Compound & Symmetry & Theory & Remark & Result \\
\hline
SeTaTi & P4/nmm & vdW-DF-cx & - & total magnetization per formula unit 0.00 μB \\
Rb2LiInF6 & Fm-3m & PBE0 & - & net magnetic moment 0.00 μB/formula unit \\
neptunium tetrafluoride & I422 & r²SCAN & - & total magnetic moment 3.0 μB per formula unit \\
AlNa2O5Ta & Cc & r²SCAN & - & net magnetic moment 0.00 μB per formula unit \\
Ca2CoSn8 & P4/mmm & r²SCAN & - & magnetic moment 0.00 μB/formula unit \\
As4Tc & Cc & r²SCAN & - & magnetic moment 0.00 μB/formula unit \\
FeILi2O6 & R-3 & r2SCANh & - & total spin moment per formula unit 0.00 μB \\
Hf4CrFe3 & P4/mmm & LDA & another spin order may be lower & magnetic moment 1.11 μB/formula unit \\
NaSrLaF6 & P3 & r²SCAN & - & net magnetic moment 0.00 μB/formula unit \\
As2BaCaPt & Pmmn & r²SCAN & - & total spin moment 0.00 μB per formula unit \\
kosmochlor (CrNaO6Si2) & - & r2SCAN+rVV10 & the magnetic order is undecided & total magnetic moment 3.0 μB per formula unit \\
AlAsO4 & I-4 & r²SCAN & - & net moment per formula unit 0.00 μB \\
CaCoO2 & P4/mmm & WC & another spin order may be lower & total magnetization 2.02 μB per formula unit \\
Ni3Sc7 & P6_3mc & r²SCAN & - & total magnetization per formula unit 2.55 μB \\
CsNaTl6Sr12O16 & P3m1 & r2SCAN+rVV10 & - & total spin moment 0.00 μB per formula unit \\
FeMnTi2 & Pm-3m & LDA & - & net magnetic moment 0.30 μB per formula unit \\
CuF4Zn & I4/mcm & r²SCAN & another spin order may be lower & net magnetic moment 1.00 μB per formula unit \\
N3VZr2 & C2/m & r²SCAN & - & magnetic moment 0.00 μB per formula unit \\
tetragonal PTO & P4mm & r2SCAN+rVV10 & - & total magnetization 0.00 μB per formula unit \\
uranium dibismuthide & P4/nmm & LDA & not the ground state & net moment 1.89 μB/formula unit \\
KNbO5Ti & Pnma & r2SCAN+rVV10 & - & magnetic moment 0.00 μB/formula unit \\
LiAgGa2Te4 & I-4 & HSE06 & - & total magnetic moment 0.00 μB per formula unit \\
Al6Mg4O13 & I-43m & r²SCAN & - & net magnetic moment 0.00 μB/formula unit \\
AuBiSe & Pca2_1 & r2SCAN+D4 & - & total magnetic moment 0.00 μB per formula unit \\